DFT results

r²SCAN run on Rb3SbS4 (space group I-43m) finished: unit cell volume (Z = 2) = 524.2 Å³
vdW-DF3-opt2 run on Cu₂YSi₂ (space group I4/mmm) finished: cell volume V (Z = 2) = 155.0 Å³, volume per atom = 15.50 Å³